DFT results

orthorhombic BaYCuTe3 (#63) | r2SCAN+rVV10 | volume of the unit cell 740.6 Å³ | number of formula units Z 4
triclinic TeSe (#1) | r2SCAN meta-GGA | volume of the unit cell (Z = 3) 193.0 Å³ | volume per atom 32.17 Å³
cubic Li3VO4 (#215) | r2SCAN meta-GGA | volume of the unit cell 83.63 Å³ | number of formula units Z 1 | volume per atom 10.45 Å³
ErRu2Si2 (I4/mmm) | r2SCAN meta-GGA | volume of the unit cell 162.9 Å³ | number of atoms in the cell 10 | volume per atom 16.29 Å³
La3Y2Mg3 (Immm) | r2SCAN meta-GGA | volume of the unit cell (16 atoms) 510.6 Å³
orthorhombic Ga2O (#29) | r2SCAN meta-GGA | volume of the unit cell 1168 Å³ | number of formula units Z 24 | volume per atom 16.22 Å³
MgAgInTe3 (P1) | MACE-MPA-0+D3(BJ) (machine-learned potential) | volume of the unit cell (Z = 1) 200.2 Å³
ZrGe (Pnma) | DFT (PBE) | volume of the unit cell 151.5 Å³ | number of atoms in the cell 8 | volume per atom 18.93 Å³